Calculated properties

PBEsol+D3(BJ) predicts that an isolated sheet of CuGaBr4 (P2/m) (2 monolayers) has a computed band gap of 0.2 eV. PBE predicts that Tl3Sb2Br9 (P321) has a density of 4.72 g/cm³, an energy above competing phases of 10 meV/atom and a cohesive energy of 2.44 eV/atom. PBEsol predicts that Rh2CuAl (P4/mmm) has a bulk modulus of 219 GPa. a learned potential, on a structure that the potential relaxed and DFT didn't predicts that Li11BiO8 (P-1) has a volume by a learned potential, on a structure that it relaxed and DFT didn't of 8.85 Å³ per atom, a formation energy by a learned potential, on a structure that it relaxed and DFT didn't of -1.924 eV per atom and an energy above rivals by a learned potential, on a structure that it relaxed and DFT didn't of 25 meV per atom. r2SCAN+D4 gives C5H3N2Cl5 (P1) a volume of 16 Å³/atom. r²SCAN predicts that LiAgI2 (P4/mmm) has a computed band gap of 1.1 eV. r²SCAN predicts that CsNaO (P4/nmm) has an electron effective mass of 0.43 m_e. r2SCAN+D4 gives HfNbHS4 (P3m1) a formation energy of -1.3 eV/atom.